First-principles data

We ran r2SCAN on monoclinic Mg<sub>3</sub>ZnO<sub>4</sub> (magnesium zinc oxide) (C2/m, #12) and found that its total magnetic moment is 0.00 μB per formula unit.

We ran HSE06 on hexagonal LuAP (P6<sub>3</sub>cm, #185) and found that its total magnetic moment is 0.00 μB per formula unit.

When tetragonal Co-Ni-Cu compound CoNi<sub>4</sub>Cu (P4/mmm, #123) is calculated with PBEsol, the total magnetic moment is 3.67 μB per formula unit.

When Na2SbBr5 (C2) is calculated with r²SCAN+rVV10, the total magnetic moment is 0.00 μB per formula unit.

We ran r²SCAN+rVV10 on orthorhombic Cs<sub>2</sub>Mn<sub>3</sub>S<sub>4</sub> (cesium manganese sulfide) (Ibam, #72) and found that its total magnetic moment is 0.00 μB per formula unit.

When Sr3AgZn (P21/m) is calculated with PBEsol, the total magnetic moment is 0.00 μB per formula unit.

When rhombohedral cesium hexafluoroosmate(V) (R-3m, #166) is calculated with SOGGA (remark: other calculations of this phase find no net moment), the total magnetic moment is 3.00 μB per formula unit.

We ran r2SCAN on orthorhombic Co-Ni-Pb compound Co<sub>15</sub>Ni<sub>2</sub>Pb (Cmcm, #63) (remark: the magnetic order is undecided) and found that its total magnetic moment is 28.58 μB per formula unit.

When monoclinic Ti-Al compound Ti<sub>5</sub>Al<sub>2</sub> (C2/m, #12) is calculated with r2SCAN, the total magnetic moment is 0.00 μB per formula unit.

When triclinic Os<sub>4</sub>Te<sub>3</sub>Se<sub>5</sub> (P1, #1) is calculated with r²SCAN+rVV10, the total magnetic moment is 0.00 μB per formula unit.

We ran r²SCAN+rVV10 on ZrRuSb (F-43m) and found that its total magnetic moment is 0.00 μB per formula unit.

We ran PBE on BaSn(PO4)2 (C2/m) and found that its total magnetic moment is 0.00 μB per formula unit.